{"compound": "CoSbS", "space_group": "P213", "system": "interstitial H", "method": "r²SCAN, against HSE06's band edges", "E_f(H_i⁺, E_F = E_VBM) [eV]": 0.64}
{"compound": "monoclinic Ca2P2Se6", "space_group": "P2_1/c, monoclinic", "system": "holes", "method": "r²SCAN + SOC", "S (600 K, doping 1e+18 cm⁻³) [μV/K]": 748, "S (600 K, doping 1e+19 cm⁻³) [μV/K]": 549, "S (600 K, doping 1e+20 cm⁻³) [μV/K]": 351, "S (600 K, doping 1e+21 cm⁻³) [μV/K]": 155}